Simulation summary

Within r2SCAN+rVV10, AgRb in Pm$\bar{3}$m is found to have a calculated density of 4.44 g/cm³, a decomposition energy (negative if stable) of 201 meV/atom, an E$_{coh}$ of 1.80 eV atom⁻¹ and a DOS at the Fermi level of 0.11 per eV per atom.